According to r²SCAN+rVV10, orthorhombic LiCaBi (space group Pnma) (temperature: 600 K) has a lattice thermal conductivity of 1.5 W/(m K), an isotopically pure lattice thermal conductivity of 1.5 W/(m K), a lattice thermal conductivity in 100 nm grains of 1.2 W/(m K), a lattice thermal diffusivity of 0.95 mm²/s, an isochoric heat capacity of 1.59 MJ/(m³ K) and a heat capacity weighted anharmonic linewidth percent of frequency of 3.9.